Calculations on KBeP in P63/mmc with a fit to the RPA's screening (on r²SCAN's bands) yield a screening parameter of 1.20 Å⁻¹.

With a fit to the RPA's screening (on r²SCAN's bands), we obtain for Sn2TeI2 in No. 166 a screening parameter of 1.12 Å⁻¹.

With a fit to the RPA's screening (on r²SCAN's bands), we obtain for defect chalcopyrite cadmium indium telluride in No. 82 a screening parameter of 1.13 Å⁻¹.

Calculations on chalcopyrite copper aluminium diselenide in No. 122 with a fit to the RPA's screening (on r²SCAN's bands) yield a screening parameter of 1.22 Å⁻¹.

Calculations on K2Te3 in Pnma with a fit to the RPA's screening (on r²SCAN's bands) yield a screening parameter of 1.07 Å⁻¹.

Calculations on CuPt-type InGaP2 with a fit to the RPA's screening (on r²SCAN's bands) yield a screening parameter of 1.22 Å⁻¹.

With a fit to the RPA's screening (on r²SCAN's bands), we obtain for AlSCl in Pca21 a screening parameter of 1.24 Å⁻¹.

With a fit to the RPA's screening (on r²SCAN's bands), we obtain for orthorhombic AIS a screening parameter of 1.22 Å⁻¹.

With a fit to the RPA's screening (on r²SCAN's bands), we obtain for LaBiO2Te in No. 63 a screening parameter of 1.29 Å⁻¹.

With a fit to the RPA's screening (on r²SCAN's bands), we obtain for K2TlCl3 in No. 123 a screening parameter of 1.27 Å⁻¹.

Calculations on Sr3Ga2N4 in Pnna with a fit to the RPA's screening (on r²SCAN's bands) yield a screening parameter of 1.32 Å⁻¹.